## rhombohedral ScSrS₂ (R-3m, No. 166)
mBEEF results
unit cell volume (hexagonal axes, 12 atoms): 265.4 Å³

## hexagonal cesium cadmium chloride (P6₃/mmc, No. 194)
r2SCAN+rVV10 results
volume of the unit cell (30 atoms): 867.0 Å³

## hexagonal AlZn₂Ag (P-6m2, No. 187)
DFT (r2SCAN) results
unit cell volume: 62.28 Å³
number of atoms in the cell: 4
volume per atom: 15.57 Å³

## tetragonal SnHfSr₂O₆ (P4/mmm, No. 123)
DFT-PBEsol results
cell volume V: 136.4 Å³
number of formula units Z: 1

## tetragonal Pd₄RuY₅ (P4/mmm, No. 123)
DFT (r2SCAN) results
volume of the conventional unit cell (10 atoms): 210.0 Å³

## rhombohedral Al₇NP₃As₃ (R3m, No. 160)
PET-OMat-S+D3(BJ) (machine-learned potential) results
volume of the unit cell (hexagonal axes, 42 atoms): 831.0 Å³
volume per atom: 19.79 Å³

## Li2AgAs (Pnma)
r2SCAN+rVV10 results
unit cell volume (Z = 4): 281.0 Å³
volume per atom: 17.56 Å³

## monoclinic In₃ErDy₂Te₆ (C2/m, No. 12)
r2SCAN+rVV10 results
unit cell volume: 789.8 Å³
number of formula units Z: 2
volume per atom: 32.91 Å³